Computed values

Crystal & Symmetry & Case & Method & Maximum PF/τ at 300 K [×10¹⁰ W/(m K² s)] & Maximum PF/τ at 600 K [×10¹⁰ W/(m K² s)] & Maximum PF/τ at 900 K [×10¹⁰ W/(m K² s)] \\
\hline
GaAl2N3 & Cc & electrons & r2SCAN + spin-orbit coupling & 8.8 & 28 & 53 \\